Cu3PSe3S (Cm) / r2SCAN / elastic constant (C44) 43.8 GPa / elastic constant (C55) 44.6 GPa / elastic constant (C66) 21.6 GPa / elastic constant (C15) -0.9 GPa / elastic constant (C25) -0.1 GPa / elastic constant (C35) -1.1 GPa
rock-salt LaN (Fm-3m) / r2SCAN / elastic constant (C11) 223 GPa / elastic constant (C12) 86.0 GPa / elastic constant (C44) 74.3 GPa
orthorhombic BaAu₂Ga intermetallic (No. 62) / r2SCAN / width of hyperbolic range 0.00 eV / mean interband ε2 from 800 to 2500 nm 39
hexagonal Tl (No. 194) / revPBE+D3 / elastic constant C33 56.1 GPa / elastic constant C44 9.6 GPa / elastic constant C66 5.4 GPa; vs experiment: C33 = 52.8 GPa (hexagonal, single crystal, 298 K, adiabatic), C44 = 7.26 GPa (single crystal, 300 K), C66 = 2.7 GPa (hexagonal, single crystal, 298 K)
monoclinic Ti₂Pd₃ intermetallic (No. 12) / r2SCAN / density of states within about 0.2 eV of the Fermi level 0.957 states/eV per atom / Drude plasma energy (mean over directions) 3.321 eV / resistivity times mean free path, ρλ (mean over directions) 12.79 10⁻¹⁶ Ω m²
trigonal copper gallium selenide (CuGaSe₂) (No. 156), hole-type charge carriers / r2SCAN with spin–orbit coupling (remark: The undoped crystal's own electrons and holes change the coefficient by 10 μV/K or more up to 10²⁰ per cm³ at 300 K, up to 10²¹ at 600 K and up to 10²¹ at 900 K, and the second set's often at heavier doping and lower temperature too. Those values, of which some even have their sign reversed, hang on the overlap, and on giving electrons and holes the same relaxation time. r2SCAN can close a real gap. HSE06 gives these bands no gap) / Seebeck coefficient at 300 K (doping 1e+18 per cm³) -29 μV/K / Seebeck coefficient at 300 K (doping 1e+19 per cm³) -28 μV/K / Seebeck coefficient at 300 K (doping 1e+20 per cm³) -14 μV/K / Seebeck coefficient at 300 K (doping 1e+21 per cm³) 42 μV/K
monoclinic La₃Co₂Sn₄ intermetallic (No. 12) / r2SCAN / plasma frequency 1.89 eV / rms Fermi velocity 2.66 ×10⁵ m/s / resistivity times mean free path 39.5 ×10⁻¹⁶ Ω m² / lowest plasma frequency 1.68 eV / highest plasma frequency 2.03 eV / resistivity times mean free path along best axis 33.6 ×10⁻¹⁶ Ω m²
tetragonal RhCu₄Zn₅ intermetallic (No. 123) / r2SCAN / resistivity times mean free path along worst axis 15.7 ×10⁻¹⁶ Ω m²
ScGaS3 (Pnma) / HSE06 / calculated band gap 3.03 eV
monoclinic Co₂PtNi₃ intermetallic (No. 12), neutral Co vacancy (next to 6 Co and 6 Ni), 36-atom cell, from the pure elements / optPBE-vdW (remark: doubtful: it includes the strain energy of another functional's geometry) / defect formation energy 1.15 eV
rhombohedral MgRh₃(SO₄)₆ (No. 146) / r2SCAN / shear modulus 39.1 GPa / Young's modulus 97.5 GPa / Poisson ratio 0.25 / density 3.56 g/cm³ / hydrostatic bulk modulus 63.9 GPa / universal anisotropy index 0.49
CaNi12P6 (R-3m) / r2SCAN / permittivity at 633 nm (ε1) 0.10 / permittivity at 633 nm (ε2) 13
triclinic Hg₂B₂F₇ (No. 2) / r2SCAN+rVV10 / volume 14.7 Å³/atom
rhombohedral CrSn₃(PO₄)₆ (No. 146) / r2SCAN / gap slope with pressure 17.2 meV/GPa / calculated gap slope with log volume -1.05 eV / calculated least direct gap slope with log volume -0.92 eV / hydrostatic bulk modulus 60.8 GPa
tetragonal ordered Sn₀.₅Si₀.₅O₂ (No. 119) / PBEsol / shear modulus (Hill average) 70.99 GPa / Young's modulus (Hill average) 189.1 GPa / elastic constant C11 294.1 GPa / elastic constant C12 117.3 GPa / elastic constant C13 145.7 GPa / elastic constant C33 282.4 GPa
hexagonal LiPrSn intermetallic (No. 186) / r2SCAN (remark: metallic, and in good metals electrons carry most of the heat) / bulk over shear modulus 1.25 / longitudinal sound speed 4.29 km/s / transverse sound speed 2.67 km/s / mean sound speed 2.94 km/s / Debye temperature 296 K / minimum lattice thermal conductivity 0.61 W/(m K)
rhombohedral CaLa₃Ir₈ intermetallic (No. 160) / r2SCAN / absorption of a small sphere in water (400 to 700 nm) 14 μm²/μm³ / absorption of a small sphere in water (700 to 1350 nm) 2.5 μm²/μm³
hexagonal barium zinc germanide (BaZnGe) (No. 194) / r2SCAN (remark: without LO-TO splitting) / top optical phonon 190 cm-1
Hf3N4 (C2/m) / MACE-MPA-0 (machine-learned potential) / energy of formation -1.73 eV/atom
monoclinic ordered Mg₁.₅Zn₃.₅Au₂ (No. 12) / r2SCAN / unscreened plasma energy of free electrons 6.15 eV / least unscreened plasma energy over polarisations 5.24 eV / lowest plasmon 12.31 eV / plasmonic quality −ε1/ε2 at 633 nm 0.80 / sunlight absorbed by an opaque piece 25 % / daylight through a 10 nm film 19 %
triclinic C₈H₁₇N₅O₂ (No. 2) / HSE06 / calculated least direct gap 5.30 eV / calculated band gap with spin-orbit coupling 5.23 eV
monoclinic Hf₂ZrFeIr₂Al₃ (No. 8) / r2SCAN / net moment 0.00 μB/atom
monoclinic iron tantalum oxide (Fe₄Ta₂O₉) (No. 9) / r2SCAN+U / electron density of states mass 4.4 m_e / effective density of conduction states at 300 K 2.3e+20 per cm³ / distance to the next conduction band of its spin 0.00 eV / distance to the conduction bottom of the other spin 0.01 eV / hole mass 24 m_e / hole density of states mass 13 m_e
tetragonal Mg₅Sn₄Bi intermetallic (No. 123) / r2SCAN / nearest neighbours (Mg–Sn) 3.15 Å / nearest neighbours (Mg–Bi) 3.29 Å
C5H7N3O4 (P-1) / r2SCAN+rVV10 / electron mass (at 10° from a) 4.2 m_e / electron mass (at 19° from b) 19 m_e
orthorhombic RuB₂(100)/trigonal SrZn₂As₂(0001), coincidence cell 2 / r2SCAN+rVV10 (remark: this method failed a lab check: work of separation) / work of separation 1.70 J/m²
Li3Ni2SbO6 (C2/m) / r2SCAN+U / highest phonon frequency 675 cm-1 / highest longitudinal phonon frequency at gamma 675 cm-1 / mean phonon frequency 358 cm-1 / Debye temperature of the mean phonon frequency 687 K / widest phonon gap 0 cm-1 / zero point energy 66.6 meV/atom
SrCuF4 (Cmc21) / r2SCAN / gap slope with pressure -37.3 meV/GPa / calculated gap slope with log volume 2.60 eV / calculated least direct gap slope with log volume 2.29 eV / log moment slope with log volume 0.07 / hydrostatic bulk modulus 69.6 GPa
hexagonal K₃ScSi₂O₇ (No. 194) / r2SCAN / mean electron mass 0.66 m_e
orthorhombic ordered Hf₀.₅Ti₀.₅W₇ (No. 65) / r2SCAN / field gradient Vzz (Hf) -1.83 ×10²¹ V/m² / field gradient's asymmetry (Hf) 0.59 / quadrupole coupling size (Hf) 149 MHz / highest NQR line (Hf) 30.7 MHz / field gradient Vzz (Ti) 0.73 ×10²¹ V/m² / field gradient's asymmetry (Ti) 0.08
monoclinic potassium silver yttrium bromide (KAgYBr₅) (No. 15) / r2SCAN with spin–orbit coupling / valence spin splitting 0.00 meV / valence spin splitting coefficient α 0.00 eV Å / conduction spin splitting 0.00 meV / conduction spin splitting coefficient α 0.00 eV Å
Ba2HgZnO2Se2 (P3m1) / r2SCAN / electrons per atom (filled shells, Ba 5p) 5.9 / band centre from the valence band top (filled shells, Ba 5p) -11.25 eV / electrons per atom (filled shells, Hg 5d) 9.9 / band centre from the valence band top (filled shells, Hg 5d) -6.14 eV / electrons per atom (filled shells, Zn 3d) 10 / band centre from the valence band top (filled shells, Zn 3d) -5.93 eV